Calculated properties

According to PBEsol+U, a sheet of MnCl2 has a lowest optical-branch frequency at the BZ center (negative for an imaginary mode) of 143.8 cm-1. At the r²SCAN+D3 level, BaRhN [P4/mmm, #123] (wavelength: 633, thickness: 10) shows a minimum principal-axis plasma energy ħω_p,min of 0.98 eV, an optical reflectance for 633 nm light of 50 %, a negative of the ratio of the real to the imaginary part of the permittivity at 633 nm of 0.00, a CIE 1976 lightness (L*) of 74, a redness (a*) of 2 and a CIELAB b* of 4. According to GGA-PBE, AgAuF7 [Imma] has a calculated minimum direct band gap of 0.25 eV. According to PBE+D3(BJ), a 2D sheet of SbTaSe4 [Cm, #8] (1L) has a cleaving energy of 0.45 J/m². According to r²SCAN, perovskite CsCaF3 has a magnetization M of 0.00 μB/atom. According to r²SCAN, RbPtP [P213, #198] has an electrical resistivity of a square nanowire 8 nm wide at 300 K (r2SCAN) of 71.3 μΩ·cm. According to GGA-PBEsol, MgGeO2 [R-3m, #166] has a lowest optical-branch frequency at the BZ center (negative for an imaginary mode) of -100.5 cm-1. At the r²SCAN+rVV10 level, SrCaAs [I4/mmm, #139] shows a magnetization M of 0.00 μB/atom. At the r²SCAN level, CuNi2O4 [P2/m, #10] shows a volume of 10.1 Å³ per atom. At the HSE level, Cs2MgF4 [I4/mmm] shows a calculated band gap of 8.44 eV. At the r²SCAN+rVV10 level, Nowotny–Juza LiCdAs shows an E_form of -0.57 eV per atom. According to r²SCAN, LuY5Pt4 [P4/mbm] has a crystallographic density Dx of 9.89 g/cm³, a decomposition energy (negative if stable) of 24 meV/atom, an energy of cohesion of 5.89 eV per atom and a density of states at the Fermi energy of 0.50 per eV per atom. According to HSE06 defect energies in mass action, MoS2 containing 10^19 Nb atoms/cm³, grown at 700 °C and anion richness 0.7 (0 = anion-poor, 1 = anion-rich) has a log10 of the hole concentration in cm⁻³ of 17.91 and a chemical-potential supersaturation of -0.573 eV. According to r²SCAN+U, SrCo(TeO3)2 [P21/c, #14] has a crystallographic density Dx of 5.62 g/cm³. At the PBEsol+DMFT at 600 K level, CsFeO2 [P41212] (double counting: following, kelvin: 600) shows a proportion of states on the magnetic ions at the poorer edge of the DMFT band gap, defined as 0 if the gap is absent or set by a broad band of 47 %. At the PET-OMAD-S (machine-learned potential) level, In4P3As [P-43m, #215] shows a Vickers hardness predicted by an empirical model of 4.520 GPa, a polycrystalline longitudinal sound velocity of 4.517 km/s, a transverse elastic wave velocity in the polycrystal of 2.449 km/s and an elastic Debye temperature θD of 274.3 K. According to r²SCAN, CoNiB2 [Pmmn] has a volume of 7.8 Å³ per atom. According to r²SCAN+U, CoTa2O6 [C2/c, #15] (remark: the magnetic order is undecided) has a largest atomic magnetic moment of 2.62 Bohr magnetons, a volume magnetization μ0M of 0.33 T and a ferromagnetic stabilization energy relative to the lowest competing magnetic order of 0.0 meV per magnetic atom. At the PET-OMat-S+D3(BJ) (machine-learned potential) level, a 2D sheet of 1T-SnS2 (3L) shows a cleaving energy of 0.33 J/m². At the HSE level, minrecordite CaZn(CO3)2 shows a calculated minimum direct band gap of 7.12 eV. At the r²SCAN+U+rVV10 level, Fr3Mn2F9 [C2, #5] shows a crystallographic density Dx of 6.12 g/cm³ and a decomposition energy (negative if stable) of 39 meV/atom. According to rev-vdW-DF2, a 2D sheet of BAs [P63/mmc, #194] (5L) (remark: doubtful: differences from other cells or methods may come from unequal k-meshes, smearings or other settings) has a cleaving energy of 0.30 J/m². At the r²SCAN+rVV10 level, Re2Sb4O13 [P21/c, #14] shows a magnetization M of 0.00 μB/atom. At the r²SCAN level, spinel CdAl2O4 [Fd-3m] shows a decomposition energy (negative if stable) of 28 meV/atom. According to r²SCAN, K2VO2(AsO4) [C2] has a modulus of rigidity (G) of 13 GPa and a Young's modulus of 36 GPa. At the HSE level, VO [P-62m, #189] shows a magnetization M of 0.00 μB/atom. According to PBEsol+DMFT at 600 K, PdF2 [I41/amd, #141] (double counting: following, kelvin: 600) has a proportion of states on the magnetic ions at the poorer edge of the DMFT band gap, defined as 0 if the gap is absent or set by a broad band of 78 %. At the r²SCAN level, omega-Zr [P6/mmm, #191] shows a lowest optical-branch frequency at the BZ center (negative for an imaginary mode) of 87.89 cm-1. At the GGA-PBEsol level, GaP shows an average electron effective mass of 0.31 mₑ. In the lab, GaP (F-43m) shows an electron mass of 0.25 m_e (n-type, cyclotron mass, B along [100], pulsed-field cyclotron resonance). According to LDA, AlBNP [P-6m2, #187] (under +3% shear between [1-100] and [11-20]) (remark: without LO-TO splitting) has a top zone-centre optical mode of 1056 cm-1. According to r²SCAN+U, Mn3Al8O18 [R-3, #148] has a bulk modulus K of 251 GPa. At the HSE level, LiPO3 [C2221] shows a calculated minimum direct band gap of 7.83 eV, a crystallographic density Dx of 2.35 g/cm³ and a decomposition energy (negative if stable) of 35 meV/atom. As measured, LiPO3 (monoclinic, P2/c) has a density of 2.461 g/cm³.